Calculated properties

- Ba3Mn2O5 (Immm): HSE06 (remark: another spin order may be lower) magnetic moment 6.88 μB per formula unit
- triclinic Na₂CaCu₂GeSiSe₆ (P1, #1): r2SCAN+rVV10 magnetic moment 0.00 μB per formula unit
- monoclinic sodium ferrite (NaFeO₂) (P2₁/c, #14): r2SCAN+U magnetic moment 0.00 μB per formula unit
- rock-salt MnO (Fm-3m): r2SCAN0 (remark: in its own antiferromagnetic order) magnetic moment 0.00 μB per formula unit
- trigonal Be₁₂SiB₆ (P3m1, #156): PBEsol magnetic moment 0.00 μB per formula unit
- tetragonal YTa₂Ru₃ (P4/mmm, #123): r²SCAN magnetic moment 0.00 μB per formula unit
- hexagonal NaMg₁₁Hf₁₁TiB₄₈ (P6/mmm, #191): PBEsol magnetic moment 0.00 μB per formula unit
- Mn3Al4Cr2O12 (I41/amd): r²SCAN magnetic moment 0.00 μB per formula unit
- monoclinic Pt₄AlGe₃ (Cm, #8): r²SCAN magnetic moment 0.00 μB per formula unit
- tetragonal Mg₂CdZnO₄ (I4̄2m, #121): B3LYP magnetic moment 0.00 μB per formula unit
- monoclinic Nb₃SbTe₃Se₂ (Cm, #8): rev-vdW-DF2 magnetic moment 0.00 μB per formula unit
- orthorhombic BaCaMgP₂ (Cmc2₁, #36): LAK magnetic moment 0.00 μB per formula unit
- cubic BaFeO₃: optPBE-vdW magnetic moment 3.50 μB per formula unit
- monoclinic VPO₄·H₂O (C2/c, #15): r2SCAN+U+rVV10 magnetic moment 2.00 μB per formula unit
- orthorhombic Ni₂RhZn (Cmmm, #65): r²SCAN magnetic moment 0.94 μB per formula unit
- Hf4Zr3N8 (C2/m): LDA magnetic moment 0.00 μB per formula unit